Simulation summary

PBE predicts that Sc2BN3 (I4/mmm) has a unit-cell volume (Z = 2) of 130.0 Å³.

PBEsol predicts that Ba2CdBi2 (Cmc21) has a unit-cell volume (Z = 4) of 767.9 Å³.

PBEsol gives K4AgAuAs2 (C2/m) a unit-cell volume (16 atoms) of 460.9 Å³ and a volume per atom of 28.81 Å³.

N12 gives zirconium oxide (Pbcn) a unit-cell volume of 146.1 Å³, a number of formula units Z of 4 and a volume per atom of 12.18 Å³.

r2SCAN+rVV10 predicts that TiWO4 (Cmcm) has a unit-cell volume of 512.2 Å³ and a number of formula units Z of 8.

PBEsol predicts that TaRh2 (Cmcm) has a unit-cell volume of 177.1 Å³ and a number of formula units Z of 4.

r2SCAN predicts that YGeBO5 (C2/c) has a unit-cell volume of 310.4 Å³ and a number of formula units Z of 4.

r2SCAN predicts that Pd6CuGa2 (P42/mnm) has a unit-cell volume of 256.5 Å³ and a number of formula units Z of 2.

BEEF-vdW predicts that UNiSn2 (P4/nmm) (remark: not the ground state; doubtful) has a unit-cell volume of 179.2 Å³ and a number of formula units Z of 2.

r2SCAN+D3(BJ) gives Sn5C3 (P-43m) a unit-cell volume of 161.1 Å³ and a number of atoms in the cell of 8.

HSE06 gives Mo2Ag2Cu (I4mm) a unit-cell volume of 152.5 Å³ and a number of formula units Z of 2.

LDA predicts that B2 ScCu has a unit-cell volume of 31.69 Å³, a number of formula units Z of 1 and a volume per atom of 15.85 Å³.